Calculations on CuAu3Ga2Al2Te8 in P-4 with a calculation of effective masses (r²SCAN on HSE06's structure, without spin-orbit coupling) yield a distance from the holes' edge to the other spin's of 0.00 eV.